DFT results

Q: What does DD-RSH-CAM give for Cd on Te's site in MgCd3Te4 [Amm2] (site 4d at 0 0.25 0.88) (remark: further charges may be stable)?
A: The (2+/0) level relative to the valence band maximum is 1.40 eV, the (2+/0) level's depth below the conduction band minimum is 0.99 eV, the (0/-) level relative to the valence band maximum is 2.10 eV and the (0/-) level's depth below the conduction band minimum is 0.29 eV.